r2SCAN+U run on Fe15O16 (P1) finished: bulk modulus K = 152 GPa
MACE-MPA-0 (machine-learned potential) run on Mn2OsSi (Pmmm) finished: mean atomic volume = 12.1 Å³/atom